Simulation summary

| Compound | Symmetry | Functional | Result |
|---|---|---|---|
| tetragonal FeCoZnGe | I-4m2 | r²SCAN | Ge quadrupolar coupling constant C<sub>Q</sub> (absolute value) 15.0 MHz; highest Ge NQR frequency 2.50 MHz |
| ScRh6GeP3 | P-6 | r²SCAN | Ge quadrupolar coupling constant C<sub>Q</sub> (absolute value) 2.09 MHz; highest Ge NQR frequency 0.349 MHz; electric field gradient V<sub>zz</sub> at P 4.10 ×10²¹ V/m²; EFG asymmetry parameter η at the P site 0.85 |
| KHg2InSe4 | I222 | r2SCAN+rVV10 | In quadrupolar coupling constant C<sub>Q</sub> (absolute value) 9.18 MHz; highest In NQR frequency 1.46 MHz; electric field gradient V<sub>zz</sub> at Se -32.0 ×10²¹ V/m²; EFG asymmetry parameter η at the Se site 0.69 |
| monoclinic BiAlS | C2/m | r2SCAN+rVV10 | Al quadrupolar coupling constant C<sub>Q</sub> (absolute value) 9.96 MHz; highest Al NQR frequency 2.93 MHz; electric field gradient V<sub>zz</sub> at S 1.30 ×10²¹ V/m²; EFG asymmetry parameter η at the S site 0.76; S quadrupolar coupling constant C<sub>Q</sub> (absolute value) 2.18 MHz; highest S NQR frequency 1.19 MHz |
| hexagonal Zr<sub>6</sub>RuAl<sub>2</sub> | P-62m | r²SCAN | Al quadrupolar coupling constant C<sub>Q</sub> (absolute value) 11.6 MHz; highest Al NQR frequency 3.49 MHz |
| tetragonal Ti<sub>2</sub>MnAl | P4/mmm | r²SCAN | Mn quadrupolar coupling constant C<sub>Q</sub> (absolute value) 15.5 MHz; highest Mn NQR frequency 4.65 MHz; electric field gradient V<sub>zz</sub> at Al -0.39 ×10²¹ V/m²; EFG asymmetry parameter η at the Al site 0.00; Al quadrupolar coupling constant C<sub>Q</sub> (absolute value) 1.39 MHz; highest Al NQR frequency 0.418 MHz |
| cubic Ca<sub>12</sub>Cu<sub>6</sub>Ga | Im-3 | r²SCAN | Cu quadrupolar coupling constant C<sub>Q</sub> (absolute value) 17.2 MHz; highest Cu NQR frequency 8.61 MHz; electric field gradient V<sub>zz</sub> at Ga 0.00 ×10²¹ V/m² |
| monoclinic Cs<sub>2</sub>SrCd<sub>2</sub>S<sub>4</sub> | C2/m | r2SCAN+rVV10 | Sr quadrupolar coupling constant C<sub>Q</sub> (absolute value) 56.0 MHz; highest Sr NQR frequency 9.30 MHz; electric field gradient V<sub>zz</sub> at Cd -7.71 ×10²¹ V/m²; EFG asymmetry parameter η at the Cd site 0.62 |
| orthorhombic Bi<sub>2</sub>CuZrS<sub>5</sub> | Cmc2<sub>1</sub> | r2SCAN+rVV10 | Zr quadrupolar coupling constant C<sub>Q</sub> (absolute value) 6.89 MHz; highest Zr NQR frequency 1.98 MHz |
| tetragonal Ni<sub>6</sub>AlAs | P4/mmm | r²SCAN | As quadrupolar coupling constant C<sub>Q</sub> (absolute value) 14.3 MHz; highest As NQR frequency 7.16 MHz |
| monoclinic Lu<sub>2</sub>Cr<sub>2</sub>C<sub>3</sub> | C2/m | r²SCAN | Cr quadrupolar coupling constant C<sub>Q</sub> (absolute value) 7.00 MHz; highest Cr NQR frequency 3.92 MHz |
| Co3ZnIn2 | P4/mmm | r²SCAN | In quadrupolar coupling constant C<sub>Q</sub> (absolute value) 14.7 MHz; highest In NQR frequency 2.43 MHz |
| monoclinic Zr<sub>3</sub>InN | C2/m | r²SCAN | N quadrupolar coupling constant C<sub>Q</sub> (absolute value) 0.124 MHz; highest N NQR frequency 0.097 MHz |
| La2Pt6BSb | Cm | r²SCAN | Sb quadrupolar coupling constant C<sub>Q</sub> (absolute value) 49.1 MHz; highest Sb NQR frequency 14.6 MHz |
| monoclinic Ba<sub>6</sub>SrMg<sub>2</sub> | C2/m | r²SCAN | Mg quadrupolar coupling constant C<sub>Q</sub> (absolute value) 1.46 MHz; highest Mg NQR frequency 0.402 MHz |
| Ti5MoGa3 | P63/mcm | r²SCAN | Ga quadrupolar coupling constant C<sub>Q</sub> (absolute value) 8.93 MHz; highest Ga NQR frequency 4.90 MHz |